r2SCAN+rVV10 gives PaTlLiTe$_3$ (P2$_1$/m, No. 11) an E_above_hull of 30 meV/atom, a cohesion energy of 3.95 eV/atom, a density of 6.76 g/cc and a SOC-corrected formation energy of -0.863 eV/atom.
DFT-r2SCAN predicts that Ag$_2$ZnS$_4$C$_4$N$_4$ (C2/c, No. 15) has an E_above_hull of 253 meV/atom, a cohesion energy of 4.49 eV/atom and a density of 2.81 g/cc.
DFT-r2SCAN predicts that Pt$_2$SeS (P$\bar{4}$m2, No. 115) has an E_above_hull of 23 meV/atom, a cohesion energy of 4.66 eV/atom, a density of 10.34 g/cc and a SOC-corrected formation energy of -0.415 eV/atom.
r2SCAN+rVV10 predicts that Ca$_5$Sr$_5$Sb$_6$ (Amm2, No. 38) has an E_above_hull of 17 meV/atom, a cohesion energy of 3.54 eV/atom, a density of 4.29 g/cc and a SOC-corrected formation energy of -1.193 eV/atom.
DFT-r2SCAN predicts that CaAc2B10O19 (C2) has an E_above_hull of 0.0 meV/atom, a cohesion energy of 6.85 eV/atom, a density of 4.39 g/cc and a SOC-corrected formation energy of -2.940 eV/atom.
r2SCAN+rVV10 gives SnAlAgTe$_4$ (I$\bar{4}$, No. 82) an E_above_hull of 8 meV/atom, a cohesion energy of 3.22 eV/atom, a density of 5.50 g/cc and a SOC-corrected formation energy of -0.297 eV/atom.
r2SCAN+rVV10 gives AuCsSe$_3$ (C2/c, No. 15) an E_above_hull of 7 meV/atom, a cohesion energy of 3.10 eV/atom, a density of 6.07 g/cc and a SOC-corrected formation energy of -0.557 eV/atom.
DFT-r2SCAN predicts that Cs2AgAuH6 (I4/mmm) has an E_above_hull of 6 meV/atom, a cohesion energy of 2.35 eV/atom, a density of 5.09 g/cc and a SOC-corrected formation energy of -0.191 eV/atom.
r2SCAN+rVV10 predicts that Bi$_2$PbPo$_4$ (R$\bar{3}$m, No. 166) has an E_above_hull of 0.0 meV/atom, a cohesion energy of 2.78 eV/atom, a density of 9.50 g/cc and a SOC-corrected formation energy of -0.119 eV/atom.
r2SCAN+U gives Cu$_2$VO$_5$H (P2$_1$2$_1$2$_1$, No. 19) an E_above_hull of 0.0 meV/atom and a density of 4.44 g/cc.
DFT-r2SCAN gives SrPbCdO2Cl2 (Cm) an E_above_hull of 15 meV/atom, a cohesion energy of 3.93 eV/atom, a density of 5.59 g/cc and a SOC-corrected formation energy of -1.894 eV/atom.
DFT-r2SCAN predicts that RbMgCdF6 (C2/m) has an E_above_hull of 82 meV/atom, a cohesion energy of 3.70 eV/atom and a density of 4.11 g/cc.
r2SCAN+rVV10 predicts that PaY$_3$K$_4$S$_8$ (R$\bar{3}$m, No. 166) has an E_above_hull of 34 meV/atom, a cohesion energy of 5.08 eV/atom, a density of 3.69 g/cc and a SOC-corrected formation energy of -2.070 eV/atom.
r2SCAN+rVV10 predicts that ThPbCs$_2$S$_4$ (P2/m, No. 10) has an E_above_hull of 0.0 meV/atom, a cohesion energy of 4.56 eV/atom, a density of 5.46 g/cc and a SOC-corrected formation energy of -1.609 eV/atom.
r2SCAN+rVV10 predicts that stibnite Sb$_2$S$_3$ has an E_above_hull of 0.0 meV/atom, a cohesion energy of 3.28 eV/atom, a density of 4.56 g/cc and a SOC-corrected formation energy of -0.309 eV/atom. When it is measured, the cohesive energy is 3.12 eV per atom (heats of formation), the density is 4.5 g/cm³ (stibnite, printed as specific gravity) and the formation enthalpy is -36 kcal/mol (298 K).
r2SCAN+U gives Ba2FeTeO6 (I4/mmm) an E_above_hull of 16 meV/atom, a density of 6.68 g/cc and a SOC-corrected formation energy of -2.275 eV/atom.
DFT-r2SCAN gives BiAlP$_2$O$_8$ (C2/m, No. 12) an E_above_hull of 24 meV/atom, a cohesion energy of 5.40 eV/atom, a density of 5.04 g/cc and a SOC-corrected formation energy of -2.402 eV/atom.
r2SCAN+rVV10 predicts that C$_{10}$H$_{16}$Cl$_4$CoN$_6$O$_2$ (C2/c, No. 15) has an E_above_hull of 146 meV/atom, a cohesion energy of 4.50 eV/atom and a density of 1.85 g/cc.
DFT-r2SCAN predicts that monoclinic W$_2$YbKO$_8$ has an E_above_hull of 0.0 meV/atom, a cohesion energy of 6.14 eV/atom, a density of 7.59 g/cc and a SOC-corrected formation energy of -2.675 eV/atom.
DFT-r2SCAN predicts that δ-Ho$_2$Si$_2$O$_7$ (Pnma, No. 62) (remark: 4f levels left out) has an E_above_hull of 8 meV/atom and a density of 6.00 g/cc. Measurements on Ho2Si2O7 (P-1) find a density of 6110 kg/m³ (293 K).
r2SCAN+rVV10 gives Ac$_2$LaRb$_3$Se$_6$ (C2/m, No. 12) an E_above_hull of 3 meV/atom, a cohesion energy of 4.64 eV/atom, a density of 5.21 g/cc and a SOC-corrected formation energy of -2.087 eV/atom.
r2SCAN+U predicts that FeOF (I4$_1$/a, No. 88) has an E_above_hull of 10 meV/atom and a density of 4.52 g/cc. In the lab, FeOF (rutile, P42/mnm) shows a density of 4.58 g/cm³ (X-ray density, X-ray cell).
DFT-r2SCAN predicts that ScAuS$_2$ (R$\bar{3}$m, No. 166) has an E_above_hull of 24 meV/atom, a cohesion energy of 4.73 eV/atom, a density of 5.59 g/cc and a SOC-corrected formation energy of -1.379 eV/atom.
r2SCAN+rVV10 predicts that C$_{13}$H$_{10}$ClI$_2$N (C2/c, No. 15) has an E_above_hull of 158 meV/atom, a cohesion energy of 4.98 eV/atom, a density of 2.31 g/cc and a SOC-corrected formation energy of -0.070 eV/atom.